compound; symmetry; theory; result
Li2ZnS2 (lithium zinc sulfide); P3m1, #156; r2SCAN meta-GGA; "volume of the unit cell (Z = 1) 82.60 Å³; volume per atom 16.52 Å³"
ScSn2 intermetallic; I41/amd, #141; r2SCAN meta-GGA; "volume of the unit cell 564.5 Å³; number of atoms in the cell 24"
In3CuP2S2; P-4m2, #115; PET-OMAD-S (machine-learned potential); "volume of the unit cell (Z = 1) 184.3 Å³; volume per atom 23.03 Å³"
ZrHfCS; P-6m2, #187; r2SCAN meta-GGA; "volume of the unit cell 121.5 Å³; number of formula units Z 2"